Calculated properties

1. Cr2Ni3B6 (space group Amm2): DFT-r2SCAN μ0M 0.023 T, DOS spin polarization at EF -10 %
2. Mn5As (space group Cmmm): DFT-r2SCAN μ0M 0.40 T, DOS spin polarization at EF -11 %
3. Ba12Au6Zn (space group Im-3): DFT-r2SCAN μ0M 0.032 T, DOS spin polarization at EF 6 %
4. BaLa8CoSi6O26 (space group P1): r2SCAN+U μ0M 0.060 T
5. Ce3Al4Si6 (space group P-3m1): DFT-r2SCAN μ0M 0.13 T, DOS spin polarization at EF 21 %
6. LiV2F10·2H2O (space group P1): r2SCAN+U+rVV10 μ0M 0.059 T
7. Fe6CoIr (space group Cmmm): DFT-r2SCAN μ0M 2.32 T, DOS spin polarization at EF -16 %
8. Ti3Fe2In (space group P4/mmm): DFT-r2SCAN μ0M 0.11 T, DOS spin polarization at EF 4 %
9. BaSr4Ni (space group C2/c): DFT-r2SCAN μ0M 0.007 T, DOS spin polarization at EF -17 %
10. CeGdCu2O2S2 (space group P4mm): DFT-r2SCAN μ0M 0.55 T
11. Ag3TeBr2Cl6 (space group C2/m): r2SCAN+rVV10 μ0M 0.017 T, DOS spin polarization at EF -33 %
12. CrUS4 (space group P2/m): r2SCAN+rVV10 μ0M 0.35 T
13. VSbTe4 (space group C2/m): r2SCAN+rVV10 μ0M 0.096 T, DOS spin polarization at EF -12 %
14. Mn2Pd3CuIn2 (space group R3m): DFT-r2SCAN μ0M 0.81 T, DOS spin polarization at EF -6 %
15. HfNb2Co9 (space group R-3m): DFT-r2SCAN μ0M 1.04 T, DOS spin polarization at EF -41 %
16. V3SeI7 (space group P1): r2SCAN+U+rVV10 μ0M 0.20 T
17. Tl4Bi3MnS8 (space group R-3m): r2SCAN+rVV10 μ0M 0.13 T, DOS spin polarization at EF 48 %
18. USF (space group P4/nmm): DFT-r2SCAN μ0M 0.63 T, DOS spin polarization at EF 79 %
19. La3Fe2B2N3 (space group I4/mmm): DFT-r2SCAN μ0M 0.24 T, DOS spin polarization at EF -3 %
20. Ni15RhAl4 (space group P4/mmm): DFT-r2SCAN μ0M 0.37 T, DOS spin polarization at EF -48 %
21. HfCoAl4 (space group Pmma): DFT-r2SCAN μ0M 0.064 T, DOS spin polarization at EF 6 %
22. Rb2Mg3ScF12 (space group R-3m): DFT-r2SCAN μ0M 0.042 T, DOS spin polarization at EF -100 %
23. Ce2BiCuS5 (space group Pnma): DFT-r2SCAN μ0M 0.12 T
24. NaPuSiS4 (space group P-1): DFT-r2SCAN μ0M 0.35 T